| compound | space group | method | remark | total spin moment per formula unit [μB] |
|---|---|---|---|---|
| tetragonal TbFe2Si2 | I4/mmm | PBE | 4f moments left out | 0.00 |
| tetragonal Pt2CoAl | P4/mmm | r2SCAN+SOC | other calculations of this phase find no net moment | 2.03 |